## alpha-tungsten(VI) oxide (space group No. 129)
DFT-PBE results
conventional cell volume (8 atoms): 113.9 Å³

## α-MgLiP
PET-OMat-S (machine-learned potential) results
unit-cell volume: 216.6 Å³
number of formula units Z: 4

## orthorhombic ScGeF5 (space group No. 40)
r2SCAN+rVV10 results
unit cell volume (Z = 4): 439.0 Å³
volume per atom: 15.68 Å³

## cubic Si3As4 (space group No. 227)
DFT-r2SCAN results
volume of the conventional unit cell (Z = 8): 1110 Å³

## rhombohedral CdCaF2I2 (space group No. 166)
PET-MAD-S 1.6+D3(BJ) (machine-learned potential) results
volume of the conventional unit cell (hexagonal axes): 587.7 Å³
number of formula units Z: 3

## rhombohedral MgO (magnesium oxide) (space group No. 160)
PET-OMat-S (machine-learned potential) results
cell volume (hexagonal axes, 18 atoms): 220.5 Å³

## monoclinic Ga2Se5 (space group No. 12)
rVV10 results
unit cell volume (Z = 2): 360.8 Å³

## monoclinic Ti2Tl2AsPSe10 (space group No. 8)
DFT (LDA) results
cell volume: 839.0 Å³
number of atoms in the cell: 32
volume per atom: 26.22 Å³

## CsCe(BO3)(CO3) (space group P2/c)
r2SCAN+rVV10 results
unit cell volume (Z = 4): 575.6 Å³

## cubic AlAgRuTa (space group No. 216)
MACE-MPA-0 (machine-learned potential) results
volume of the unit cell: 253.0 Å³
number of atoms in the cell: 16

## TiGa2Sn2 (space group Fmmm)
DFT-r2SCAN results
volume of the conventional unit cell: 462.8 Å³
number of atoms in the cell: 20

## ZnIn5 (space group Cmmm)
DFT-r2SCAN results
cell volume: 291.8 Å³
number of formula units Z: 2

## La2Co4MgZn (space group Amm2)
DFT-PBEsol results
cell volume: 303.8 Å³
number of formula units Z: 2

## rhombohedral InScN2 (space group No. 166)
DFT-PBE results
unit cell volume (hexagonal axes, 12 atoms): 148.0 Å³
volume per atom: 12.34 Å³

## Sr2Ca2SiGe (space group Pmn21)
PET-OMAD-S+D3(BJ) (machine-learned potential) results
cell volume V: 334.0 Å³
number of formula units Z: 2

## monoclinic Ge4O3S5 (space group No. 3)
DFT-r2SCAN results
unit-cell volume (Z = 1): 252.8 Å³